First-principles data

r2SCAN predicts that Ni2CoSi (#123) has an abs(CQ) for Co of 40.0 MHz, a highest zero-field quadrupole resonance frequency of the Co nuclei of 8.57 MHz, a principal EFG component Vzz at the Si site of 0.53 ×10²¹ V/m² and a Si quadrupolar asymmetry parameter ηQ of 0.00. r2SCAN+rVV10 predicts that C21H14IN (#2) has an abs(CQ) for I of 1802 MHz and a highest zero-field quadrupole resonance frequency of the I nuclei of 540 MHz. r2SCAN+rVV10 gives TiNbS4 (P2/m) an abs(CQ) for Nb of 44.5 MHz and a highest zero-field quadrupole resonance frequency of the Nb nuclei of 7.40 MHz. r2SCAN gives MgGeIrO6 (P-31c) an abs(CQ) for Ge of 9.49 MHz, a highest zero-field quadrupole resonance frequency of the Ge nuclei of 1.58 MHz, a principal EFG component Vzz at the O site of -6.31 ×10²¹ V/m², an O quadrupolar asymmetry parameter ηQ of 0.92, an abs(CQ) for O of 3.91 MHz and a highest zero-field quadrupole resonance frequency of the O nuclei of 1.05 MHz. r2SCAN+rVV10 predicts that C10H12ClN3O (#2) has an abs(CQ) for Cl of 4.44 MHz and a highest zero-field quadrupole resonance frequency of the Cl nuclei of 2.44 MHz. r2SCAN predicts that ScTiBe2Si2 (#164) has an abs(CQ) for Ti of 10.6 MHz, a highest zero-field quadrupole resonance frequency of the Ti nuclei of 2.27 MHz, a principal EFG component Vzz at the Be site of 0.13 ×10²¹ V/m², a Be quadrupolar asymmetry parameter ηQ of 0.00, an abs(CQ) for Be of 0.162 MHz and a highest zero-field quadrupole resonance frequency of the Be nuclei of 0.081 MHz. r2SCAN predicts that Ti2Ni2PdPtAl2 (P-4m2) has an abs(CQ) for Pd of 5.74 MHz, a highest zero-field quadrupole resonance frequency of the Pd nuclei of 1.72 MHz, a principal EFG component Vzz at the Al site of -0.06 ×10²¹ V/m², an abs(CQ) for Al of 0.221 MHz and a highest zero-field quadrupole resonance frequency of the Al nuclei of 0.059 MHz. r2SCAN gives Zn2HfF8 (#12) an abs(CQ) for Hf of 1628 MHz and a highest zero-field quadrupole resonance frequency of the Hf nuclei of 349 MHz. r2SCAN+rVV10 predicts that NiHfSnS3 (Cmcm) has an abs(CQ) for Hf of 859 MHz, a highest zero-field quadrupole resonance frequency of the Hf nuclei of 181 MHz, a principal EFG component Vzz at the Sn site of 24.0 ×10²¹ V/m² and a Sn quadrupolar asymmetry parameter ηQ of 0.80. r2SCAN+U+rVV10 gives CsCaMnCl5 (#15) an abs(CQ) for Ca of 3.03 MHz, a highest zero-field quadrupole resonance frequency of the Ca nuclei of 0.640 MHz, a principal EFG component Vzz at the Mn site of -1.69 ×10²¹ V/m², a Mn quadrupolar asymmetry parameter ηQ of 0.76, an abs(CQ) for Mn of 13.5 MHz and a highest zero-field quadrupole resonance frequency of the Mn nuclei of 3.72 MHz. r2SCAN predicts that K3LiCu2F9 (#164) has an abs(CQ) for Cu of 72.1 MHz and a highest zero-field quadrupole resonance frequency of the Cu nuclei of 36.0 MHz. r2SCAN+U gives Sr2CoHfO6 (#123) an abs(CQ) for Co of 96.5 MHz, a highest zero-field quadrupole resonance frequency of the Co nuclei of 20.7 MHz, a principal EFG component Vzz at the Hf site of 28.0 ×10²¹ V/m², a Hf quadrupolar asymmetry parameter ηQ of 0.00, an abs(CQ) for Hf of 2282 MHz and a highest zero-field quadrupole resonance frequency of the Hf nuclei of 489 MHz. r2SCAN+U+rVV10 predicts that TiH2I3 (P63/mmc) has an abs(CQ) for H of 0.225 MHz, a highest zero-field quadrupole resonance frequency of the H nuclei of 0.169 MHz, a principal EFG component Vzz at the I site of -26.0 ×10²¹ V/m², an I quadrupolar asymmetry parameter ηQ of 0.45, an abs(CQ) for I of 433 MHz and a highest zero-field quadrupole resonance frequency of the I nuclei of 125 MHz. r2SCAN gives MgGa2GeO6 (#15) an abs(CQ) for Ga of 23.9 MHz, a highest zero-field quadrupole resonance frequency of the Ga nuclei of 13.0 MHz, a principal EFG component Vzz at the Ge site of -8.49 ×10²¹ V/m², a Ge quadrupolar asymmetry parameter ηQ of 0.19, an abs(CQ) for Ge of 40.2 MHz and a highest zero-field quadrupole resonance frequency of the Ge nuclei of 6.68 MHz. r2SCAN+rVV10 gives RbNaLiBi (#160) an abs(CQ) for Na of 4.78 MHz, a highest zero-field quadrupole resonance frequency of the Na nuclei of 2.39 MHz, a principal EFG component Vzz at the Li site of 0.197 ×10²¹ V/m², a Li quadrupolar asymmetry parameter ηQ of 0.00, an abs(CQ) for Li of 0.190 MHz and a highest zero-field quadrupole resonance frequency of the Li nuclei of 0.095 MHz. r2SCAN+rVV10 gives C9H10ClNO2 (P-1) an abs(CQ) for Cl of 3.50 MHz and a highest zero-field quadrupole resonance frequency of the Cl nuclei of 1.81 MHz.